Calculated properties

TiSi2O6 (C2/c, #15) by MACE-MPA-0 (machine-learned potential) → cell volume 434.9 Å³, number of formula units Z 4, volume per atom 12.08 Å³
BaCaAsI (Pmm2, #25) by GGA-PBEsol → conventional cell volume (Z = 1) 184.8 Å³
YbCo2 (I41/amd, #141) by MACE-MPA-0 (machine-learned potential) → unit cell volume 178.6 Å³, number of atoms in the cell 12
Cs3RbK2Au3Cl3 (Cm, #8) by r²SCAN → cell volume V 966.0 Å³, number of atoms in the cell 24, volume per atom 40.25 Å³
Zn3STe2 (Imm2, #44) by r2SCAN+rVV10 → volume of the conventional unit cell 298.9 Å³, number of formula units Z 2
HfAuSi (Pnma) by r²SCAN → cell volume (12 atoms) 203.8 Å³, volume per atom 16.98 Å³
C14H12Fe2N2O6 (P21/c) by r2SCAN+rVV10 → unit cell volume 778.3 Å³, number of formula units Z 2
ScZr2C2O2 (R-3m, #166) by r²SCAN → cell volume (hexagonal axes, 21 atoms) 259.1 Å³
anti-NiAs-type niobium mononitride by AM05 → cell volume V 41.63 Å³, number of formula units Z 2, volume per atom 10.41 Å³
yttrium oxyorthogermanate (Y2GeO5) (C2/c, #15) by HSE → unit cell volume (96 atoms) 1432 Å³, volume per atom 14.92 Å³
Mg2Cu3O5 (Imm2, #44) by r²SCAN → cell volume (20 atoms) 228.7 Å³
Sr2ZrF8 (I-42m, #121) by r²SCAN → unit-cell volume (Z = 2) 342.8 Å³
scandium sesquisulfide (Sc2S3) (R-3, #148) by GGA-PBEsol → unit-cell volume (hexagonal axes, 30 atoms) 631.6 Å³
TiCu4Be (P63mc, #186) by r²SCAN → volume of the unit cell (12 atoms) 141.0 Å³
D03 triiron aluminide by GGA-PBEsol → unit-cell volume 183.8 Å³, number of formula units Z 4
tantala (Ta2O5) (Pmm2, #25) by PET-OMat-S (machine-learned potential) → unit-cell volume (Z = 2) 179.0 Å³